Calculated properties

Calculations on Cu₃AgIn (Cm, monoclinic) (at 5 GPa) with vdW-DF3-opt1 yield a density of states within about 0.2 eV of the Fermi level of 0.274 states/eV per atom.
Calculations on I4/mmm In(101) on I4/mmm SnF4(001) with r2SCAN+rVV10 with HSE06 band edges (remark: this method failed a lab check: a barrier's change between two metals on one substrate) yield an electron barrier of 0.0416 eV and a hole barrier of 5.50 eV.